First-principles data

## ordered Ge0.5Si0.5O2 (#65), lattice parameters set to TiSiO4 values
DFT (PBEsol) results
mean electronic relative permittivity: 4.030
long-wavelength refractive index (mean over directions): 2.008

## NaBiO3 (Fd-3m)
r2SCAN meta-GGA results
net magnetic moment: 0.00 μB per atom

## KAgI2O6 (#2)
r2SCAN meta-GGA results
density: 3.96 g/cm³
cohesive energy: 2.93 eV/atom

## Ru2Al3 (I4/mmm)
DFT (PBEsol) results
volume: 13.5 Å³ per atom

## Zn4BaGe4 (#87)
r2SCAN meta-GGA results
density: 5.99 g/cm³
energy above competing phases: 194 meV/atom
cohesive energy: 2.67 eV/atom
states at Fermi level: 0.28 per eV per atom

## hexagonal lanthanum(III) oxide (#164), under 7.5 GPa
DFT (PBEsol) results
lowest optical phonon at the zone centre (negative if imaginary): 114.2 cm⁻¹
mean lattice thermal conductivity at 300 K: 9.427 W/(m K)
lattice thermal conductivity across the c axis at 300 K: 8.858 W/(m K)
lattice thermal conductivity along the c axis at 300 K: 10.56 W/(m K)
mean lattice thermal conductivity at 300 K with a single isotope of each element: 9.430 W/(m K)

## ordered W0.75Mo0.25 (#131)
EAM (force field) results
volume: 16.6 Å³ per atom

## Mn2Cu2K3F12 (#3)
r²SCAN+U results
net magnetic moment: 0.37 μB per atom

## Rb3AsTe3 (#2)
r²SCAN with spin-orbit coupling results
spin splitting at the valence edge in r2SCAN: 0.000 meV
Rashba coefficient of the valence edge in r2SCAN: 0.00 eV Å
spin splitting at the conduction edge in r2SCAN: 0.000 meV
Rashba coefficient of the conduction edge in r2SCAN: 0.00 eV Å
valley splitting of the valence edge in r2SCAN: 0.000 meV

## IrNiLuB (#153)
DFT (PBE) results
density: 12.69 g/cm³
energy above competing phases: -13 meV/atom
cohesive energy: 6.30 eV/atom
states at Fermi level: 0.57 per eV per atom

## strontium tungsten oxide (#141)
DFT (PBE) results
density: 5.33 g/cm³
energy above competing phases: 17 meV/atom
cohesive energy: 6.42 eV/atom
experiment: SrWO4 (tetragonal, I41/a): density = 6.372 g/cm³ (X-ray)

## hexagonal close-packed lutecium
DFT (PBEsol) results
resistivity at 300 K: 38.1 μΩ cm
experiment: resistivity = 58.2 μΩ cm (hcp, 298 K)